Calculations on wurtzite BP (space group P63mc) with PBE+D3(BJ) yield a conventional cell volume (Z = 2) of 45.78 Å³. Calculations on Cu₂InAlO₄ (space group No. 164) with DFT (PBEsol) yield a conventional cell volume of 93.41 Å³ and a number of formula units Z of 1. With DFT (r2SCAN), we obtain for K₄FeTe₃ (space group No. 1) a conventional cell volume (Z = 8) of 2410 Å³. With DFT (PBE), we obtain for Sm₂Fe₉Co₆Al₂ (space group No. 166) a conventional cell volume (hexagonal axes, Z = 3) of 771.2 Å³. Calculations on Cd₄Zn₄Se₇Te (space group No. 25) with DFT (PBEsol) yield a conventional cell volume of 413.8 Å³ and a number of formula units Z of 1. With DFT (r2SCAN), we obtain for Sr₂MnN₃ (space group No. 64) a conventional cell volume (Z = 8) of 742.6 Å³. Calculations on W3ZrSe8 (space group P-6m2) with PBE+D3(BJ) yield a conventional cell volume of 249.9 Å³ and a number of formula units Z of 1. Calculations on P₂NH₂S₃ (space group No. 1) with r2SCAN+D4 yield a conventional cell volume of 302.6 Å³ and a number of atoms in the cell of 16. Calculations on Ba₃InSb₃ (space group No. 64) with r2SCAN+rVV10 yield a conventional cell volume (56 atoms) of 2246 Å³ and a volume per atom of 40.11 Å³. With DFT (r2SCAN), we obtain for MgZn5S4Se2 (space group P3m1) a conventional cell volume (12 atoms) of 253.5 Å³ and a volume per atom of 21.12 Å³. With SevenNet-0 (machine-learned potential), we obtain for LaAg3O4 (space group Pm-3n) a conventional cell volume (16 atoms) of 233.1 Å³. With DFT (r2SCAN), we obtain for MgLa₂N₂ (space group No. 139) a conventional cell volume (Z = 2) of 194.4 Å³. With r2SCAN+SOC, we obtain for TaCuAl₄ (space group No. 123) a conventional cell volume of 106.7 Å³ and a number of atoms in the cell of 6. Calculations on Ga2AlAs2Sb (space group P3m1) with MACE-MPA-0 (machine-learned potential) yield a conventional cell volume (Z = 1) of 152.4 Å³ and a volume per atom of 25.41 Å³. Calculations on ZnTe (zinc telluride) with hybrid DFT (HSE06) yield a conventional cell volume of 232.1 Å³, a number of formula units Z of 4 and a volume per atom of 29.01 Å³. Calculations on BaTiS₃ (barium titanium trisulfide) (space group No. 221) with SCAN yield a conventional cell volume of 112.0 Å³ and a number of atoms in the cell of 5. Calculations on Sr₂WMoO₆ (space group No. 225) with DFT (PBEsol) (remark: doubtful) yield a conventional cell volume (40 atoms) of 496.9 Å³. With DFT (PBEsol), we obtain for In4GaN2As3 (space group Cm) a conventional cell volume of 419.4 Å³ and a number of atoms in the cell of 20. With LAK, we obtain for Al2InF9 (space group P-3m1) a conventional cell volume (12 atoms) of 162.6 Å³. With DFT (PBEsol), we obtain for AlIn₂Ga₃As₆ (space group No. 157) a conventional cell volume (Z = 1) of 293.1 Å³ and a volume per atom of 24.42 Å³. Calculations on ReOsIr (space group No. 62) with DFT (PBE) yield a conventional cell volume (Z = 4) of 173.8 Å³ and a volume per atom of 14.48 Å³. Calculations on LiAgAl₂Se₄ (space group No. 121) with DFT (r2SCAN) yield a conventional cell volume of 379.4 Å³, a number of atoms in the cell of 16 and a volume per atom of 23.71 Å³. With DFT (r2SCAN), we obtain for BaAl₃Ge (space group No. 107) a conventional cell volume of 230.7 Å³ and a number of formula units Z of 2. Calculations on BeBrCl (space group Ima2) with rev-vdW-DF2 yield a conventional cell volume (12 atoms) of 288.7 Å³.